First-principles data

Compound	Space group	Functional	Remark	Result
VLi<sub>2</sub>P<sub>2</sub>	P-3m1	DFT-r2SCAN	the magnetic order is undecided	net moment 1.14 μB/formula unit
Tl<sub>2</sub>Si<sub>2</sub>O<sub>7</sub>	C2/m	DFT-HSE06	-	magnetic moment per formula unit 0.00 μB
Ta<sub>2</sub>RuO<sub>7</sub>	Pmmm	r²SCAN+rVV10	-	magnetic moment per formula unit 0.00 μB
FePdP	P4/nmm	HSE12s	other calculations of this phase find no net moment	net magnetic moment 2.04 μB per formula unit
CoMn	Pmma	optB88-vdW	-	magnetic moment per formula unit 0.00 μB
Ni<sub>6</sub>Co<sub>3</sub>Mn	P2<sub>1</sub>/m	DFT-HSE06	doubtful: the run may have ended in a false, metastable or unconverged electronic or spin state; another spin order may be lower	total magnetic moment per formula unit 14.41 μB
C6ON4	P21/c	HSE06+D3	-	total magnetic moment 0.00 μB per formula unit
CuFe<sub>3</sub>Hf<sub>4</sub>	P4/mmm	DFT-r2SCAN	the magnetic order is undecided	total magnetic moment 0.52 μB/formula unit
Mn6GeSn	Pm-3	DFT-r2SCAN	another spin order may be lower	net magnetisation 22.56 μB per formula unit
MoPtO<sub>5</sub>	P2<sub>1</sub>	r²SCAN+rVV10	-	magnetic moment 0.00 μB/formula unit
TiSrGeO<sub>5</sub>	Cc	DFT-r2SCAN	-	total spin moment per formula unit 0.00 μB
BiCoTi	F-43m	DFT-r2SCAN	-	net magnetic moment 0.00 μB/formula unit
melilite-type CoBa<sub>2</sub>Si<sub>2</sub>O<sub>7</sub>	-	r²SCAN+U	-	total spin moment per formula unit 0.00 μB
PdMnHg	P4/nmm	DFT-PBEsol	not the ground state	net moment per formula unit 3.07 μB
Ni<sub>2</sub>SrGe<sub>2</sub>	I4/mmm	DFT-r2SCAN	-	net moment m per formula unit 0.00 Bohr magnetons
TcCuO<sub>4</sub>	P3<sub>1</sub>21	r²SCAN+U	-	net moment per formula unit 0.00 μB
MnFe<sub>3</sub>B<sub>2</sub>	Fmm2	r²SCAN+rVV10	-	magnetic moment per formula unit 9.58 μB
Bi<sub>2</sub>Ba<sub>5</sub>Sb	Pbam	r²SCAN+rVV10	-	net moment m per formula unit 0.95 Bohr magnetons
Ni<sub>2</sub>AsSe	P-6m2	DFT-r2SCAN	-	net moment 0.00 μB/formula unit
magnesium manganite	Fd-3m	DFT (LDA)	another spin order may be lower	magnetic moment 4.00 μB per formula unit
V<sub>4</sub>BaO<sub>6</sub>	P4/mmm	DFT-r2SCAN	-	total spin moment 0.00 μB per formula unit
HfPdSb	Pnma	DFT-PBE	-	magnetic moment per formula unit 0.00 μB
Al<sub>2</sub>BN<sub>3</sub>	Pm	DFT-r2SCAN	-	net magnetic moment 0.00 μB per formula unit
Ca2YNbO6	R-3	r²SCANh	-	magnetic moment per formula unit 0.00 μB